crystal; symmetry; method; formation energy [eV per atom]
Al₃Ga₂NiSc₃; P6̄2m; SevenNet-l3i5 (machine-learned potential); -0.66
Ti₂VZr; P4/mmm; r²SCAN; 0.03